{"compound": "(0001) rhombohedral Mn₃ZnO₇ surface", "space_group": "R-3", "system": "terminated by Zn over 7 O, from the bulk band edges", "method": "r²SCAN+U", "valence band maximum below the vacuum level [eV]": 7.53}
{"compound": "AlSbO4", "space_group": "I41md", "system": "(110) surface, ending in 2 O over AlSb, from the bulk band edges", "method": "HSE06", "valence band maximum below the vacuum level [eV]": 9.30}
{"compound": "orthorhombic CsReO₄ (caesium perrhenate)", "space_group": "Pnma", "system": "(0 1 1) surface plane, terminated by half a layer of O over Re, half a layer of O and O, from the bulk band edges", "method": "HSE06", "valence band maximum below the vacuum level [eV]": 9.68}
{"compound": "NaCaMn2(HPO4)2(PO4)", "space_group": "C2/c", "system": "(010) surface, ending in half a plane of H4O4 over Na, from the bulk band edges", "method": "r²SCAN+U", "valence band maximum below the vacuum level [eV]": 5.88}
{"compound": "(1 1 1) cubic NiSi₆₄ surface", "space_group": "P-43m", "system": "terminated by Ni over 16 Si, from the bulk band edges", "method": "HSE06", "valence band maximum below the vacuum level [eV]": 5.29}
{"compound": "(1 2 0) orthorhombic B₂AsP surface", "space_group": "Pna2₁", "method": "r²SCAN", "valence band maximum below the vacuum level [eV]": 5.03}
{"compound": "Cs2KMoF6", "space_group": "Fm-3m", "system": "(111) surface, ending in half a plane of K over Cs, from the bulk band edges", "method": "r²SCAN+U", "valence band maximum below the vacuum level [eV]": 3.40}
{"compound": "AgCuAl2Te4", "space_group": "I-4", "system": "(110) surface, ending in AgAlTe2 over CuAlTe, from the bulk band edges", "method": "HSE06", "valence band maximum below the vacuum level [eV]": 5.55}
{"compound": "orthorhombic Rb₃PO₄ (rubidium orthophosphate)", "space_group": "Pnma", "system": "(0 1 1) surface plane, terminated by Rb over Rb and O, from the bulk band edges", "method": "HSE06", "valence band maximum below the vacuum level [eV]": 4.60}
{"compound": "PdAu2F8", "space_group": "P21/c", "system": "(010) surface, ending in F over Au, from the bulk band edges", "method": "r²SCAN", "valence band maximum below the vacuum level [eV]": 8.95}
{"compound": "(01-11) trigonal WSc₂Ba₃O₉ surface", "space_group": "P-3m1", "system": "terminated by O over Ba₃O, from the bulk band edges", "method": "HSE06", "valence band maximum below the vacuum level [eV]": 4.48}
{"compound": "monoclinic TeO₂ (tellurium(IV) oxide)", "space_group": "C2/c", "system": "(0 1 0) surface plane, terminated by Te over 2 O, from the bulk band edges", "method": "HSE06", "valence band maximum below the vacuum level [eV]": 5.81}
{"compound": "(1 0 0) wurtzite-derived magnesium germanium nitride surface", "method": "PBEsol", "valence band maximum below the vacuum level [eV]": 4.89}
{"compound": "(0 1 0) monoclinic InHgCuTe₃ surface", "space_group": "Cm", "method": "r²SCAN", "valence band maximum below the vacuum level [eV]": 4.87}
{"compound": "ScGaAl2O6", "space_group": "P-3m1", "system": "(10-10) surface, 8.2 Å film", "method": "vdW-DF2", "valence band maximum below the vacuum level [eV]": 6.47}
{"compound": "(1 0 0) tetragonal Ag₂NaCl₃ surface", "space_group": "I4/mmm", "system": "9.7 Å film", "method": "r²SCAN", "valence band maximum below the vacuum level [eV]": 5.55}